monoclinic C9H11NO5S (space group P21) / r²SCAN+rVV10 / energy above hull 168 meV/atom / cohesive energy 4.80 eV/atom / density 1.60 g/cm³